Computed values

Formula  Space group  Functional  Result
In3Al2As2Sb3  Imm2  r2SCAN  unit-cell volume 601.2 Å³; number of formula units Z 2
CsRbI2O6  Pm  PBEsol  unit-cell volume 187.0 Å³; number of formula units Z 1
TiGe3O8  C2/m  rigid-ion Morse (force field)  unit-cell volume (Z = 2) 231.9 Å³
La4Sn2As  I-42d  r2SCAN  unit-cell volume (Z = 4) 900.5 Å³; volume per atom 32.16 Å³
CuMoF6  R-3  CHGNet 0.3.0 (machine-learned potential)  unit-cell volume (hexagonal axes) 330.8 Å³; number of formula units Z 3; volume per atom 13.78 Å³
MgIr2Ga  P4/mmm  r2SCAN  unit-cell volume (Z = 1) 56.80 Å³
La3CO2I3  P-1  r²SCAN+rVV10  unit-cell volume 495.4 Å³; number of formula units Z 2
CdHg2Te3  C2  LDA  unit-cell volume 349.8 Å³; number of formula units Z 2
Ti4RuS8  C2/m  r2SCAN  unit-cell volume 456.6 Å³; number of formula units Z 2
LaYAl2O6  I-42m  PBE  unit-cell volume (20 atoms) 216.0 Å³
cubic perovskite CsCdCl3  -  PBEsol  unit-cell volume (Z = 1) 140.3 Å³; volume per atom 28.05 Å³
RbIn9As8Te2  P-4m2  r²SCAN+rVV10  unit-cell volume 1196 Å³; number of atoms in the cell 40; volume per atom 29.90 Å³
RbAlW2O8  P-3m1  r2SCAN  unit-cell volume 201.4 Å³; number of formula units Z 1; volume per atom 16.78 Å³
Al3In2As5  Imm2  PBE0  unit-cell volume (20 atoms) 497.9 Å³
Ag2ZnCl4  I-42m  PET-OMat-S (machine-learned potential)  unit-cell volume (Z = 2) 407.0 Å³
BeZnGe2N4  I-4  PET-OMat-S (machine-learned potential)  unit-cell volume (Z = 2) 168.4 Å³; volume per atom 10.53 Å³